Calculated properties

tetragonal BaPtSi₃ (space group I4mm) was studied in PBEsol + spin-orbit coupling, where its ħω_ph at 50% of cumulative ρ(77 K) equals 14 meV. orthorhombic BaSrPdAg (space group Amm2) was studied in r2SCAN, where its ħω_ph at 50% of cumulative ρ(77 K) equals 7.7 meV. Within PBEsol + spin-orbit coupling, orthorhombic In₃SbTe₂ (space group Immm) is found to have a ħω_ph at 50% of cumulative ρ(77 K) of 10 meV. Within r2SCAN, tetragonal Zr₂N (space group P4₂/mnm) is found to have a ħω_ph at 50% of cumulative ρ(77 K) of 21 meV. Within r2SCAN, tetragonal Pt₅InSi (space group P4/mmm) is found to have a ħω_ph at 50% of cumulative ρ(77 K) of 9.5 meV.